formula  space group  method  calculated Eg (one spin channel) [eV]
Mn4CrSe8  R-3m  DFT-HSE06  1.78
Sr2RhO4  I4/mmm  DFT-HSE06  0.96
Cu3WSe4  P-43m  DFT-HSE06  2.23
cubic potassium hexabromoiridate  -  DFT-HSE06  2.77
Cu4MnCl6F  F-43m  DFT-HSE06  3.69
Pb2CdOsO6  P21/c  DFT-HSE06  2.01
AgMnSe2  P3m1  DFT-HSE06  2.43
MnRh2O6  P42/mnm  DFT-HSE06  2.21
AcNpPO2  Cmcm  DFT-HSE06  1.21
Rb2LiCaF6  P4/mmm  DFT-HSE06  9.33
Ba2MnS4  Pnma  DFT-HSE06  3.03
Ag2Cu4F9  C2/c  DFT-HSE06  3.49
FrMn5Se8  C2/m  DFT-HSE06  2.26
Li3CaFeN3  R-3  DFT-HSE06  3.17
ordered CsMg0.5Zn1.5F6  R-3m  DFT-HSE06  8.31
Fr2Pu3S6  C2/m  DFT-HSE06  4.19
RbAg4Cu3F12  Im-3  DFT-HSE06  3.76
Cu2MnS3  Fdd2  DFT-HSE06  3.01
Pu3As2O2  C2/m  DFT-HSE06  1.61
UCm4O10  I4/m  DFT-HSE06  4.03
cubic cobalt diselenide  Pa-3  DFT-HSE06  1.97
RbMnCoAs2  I-4m2  DFT-HSE06  1.78
Cu4FeSe4  I-42m  DFT-HSE06  1.35
Na6SbF12  R-3  DFT-HSE06  6.15